Mn2FeGeN in P4/mmm by r2SCAN -> site-projected magnetic moment of Fe 2.40 μB, site-projected magnetic moment of N 0.03 μB
TiFeNiIr in Pmmm by r2SCAN -> site-projected magnetic moment of Ti -0.44 μB, site-projected magnetic moment of Fe 2.78 μB, site-projected magnetic moment of Ni 0.35 μB, site-projected magnetic moment of Ir 0.26 μB
Sr2ZrIrO6 in P21/c by r2SCAN -> site-projected magnetic moment of Ir 0.46 μB
Ca4Ag3F12 in Im-3 by r2SCAN -> site-projected magnetic moment of Ag 0.22 μB
Ba2NiTaO6 in Fm-3m by r2SCAN+U -> site-projected magnetic moment of Ni 1.41 μB, site-projected magnetic moment of O -0.08 μB
K2Ac2PaTe6 in C2/m by r2SCAN+rVV10 -> site-projected magnetic moment of Pa 1.06 μB
Ni5Al in C2/m by r2SCAN -> site-projected magnetic moment of Al -0.03 μB
CuCr2WO8 in Cmmm by r2SCAN+U -> site-projected magnetic moment of Cu -0.76 μB, site-projected magnetic moment of Cr 1.90 μB, site-projected magnetic moment of W 0.08 μB
Cr2GeSe4 in Pnma by r2SCAN -> site-projected magnetic moment of Ge -0.07 μB
C14H14Cl2CoN4 in P2_1 by r2SCAN+rVV10 -> site-projected magnetic moment of Co 2.39 μB
Rb2AgU2S6 in C2/m by r2SCAN+rVV10 -> site-projected magnetic moment of U 1.56 μB
V2CoB2 in P4/mbm by r2SCAN -> site-projected magnetic moment of V 0.47 μB, site-projected magnetic moment of Co 1.42 μB, site-projected magnetic moment of B -0.04 μB
TiCoPt6 in P4/mmm by r2SCAN -> site-projected magnetic moment of Co 2.38 μB
CaZrV2O7 in C2 by r2SCAN+U -> site-projected magnetic moment of V 0.78 μB
Rb2NaCeAt6 in Fm-3m by r2SCAN+rVV10 -> site-projected magnetic moment of Ce 1.04 μB
YMoFe11 in Imm2 by r2SCAN -> site-projected magnetic moment of Y -0.34 μB, site-projected magnetic moment of Mo -0.88 μB
ZrFePd6 in P4/mmm by r2SCAN -> site-projected magnetic moment of Fe 3.67 μB
CaEu2OsO6 in P2_1/c by r2SCAN -> site-projected magnetic moment of Eu 6.30 μB, site-projected magnetic moment of Os -1.37 μB
V3Mo3Al2 in R32 by r2SCAN -> site-projected magnetic moment of V 0.35 μB, site-projected magnetic moment of Mo -0.07 μB
BaHgUBr6 in P-31c by r2SCAN+rVV10 -> site-projected magnetic moment of U 1.98 μB
Hf5CoZn4 in P4/mmm by r2SCAN -> site-projected magnetic moment of Co 1.59 μB
MnTi2F9 in C2/m by r2SCAN+U -> site-projected magnetic moment of Mn 4.24 μB, site-projected magnetic moment of Ti 0.39 μB
Fe2Sc3B2N3 in I4/mmm by r2SCAN -> site-projected magnetic moment of Fe 1.65 μB, site-projected magnetic moment of B -0.05 μB
TaFe4Sn in F-43m by r2SCAN -> site-projected magnetic moment of Ta -0.80 μB, site-projected magnetic moment of Fe 2.62 μB
Y9Mg4Co in P6_3/mmc by r2SCAN -> site-projected magnetic moment of Co -0.42 μB
RbBaCrO4 in Pnma by r2SCAN+U -> site-projected magnetic moment of Cr 0.77 μB
MgCoSn2V3(PO4)6 in P1 by r2SCAN+U -> site-projected magnetic moment of Co -2.62 μB
NaYbCu2F8 in I422 by r2SCAN -> site-projected magnetic moment of Yb -0.95 μB, site-projected magnetic moment of Cu 0.76 μB, site-projected magnetic moment of F 0.05 μB
CrNi3Pt in C2/m by r2SCAN -> site-projected magnetic moment of Pt 0.15 μB
TiTa2Se4 in C2/m by r2SCAN -> site-projected magnetic moment of Ti 1.04 μB
Mn3Ni in P6_3/mmc by r2SCAN -> site-projected magnetic moment of Ni 0.32 μB
Ni2Pd6Zn in Fmmm by r2SCAN -> site-projected magnetic moment of Ni 1.03 μB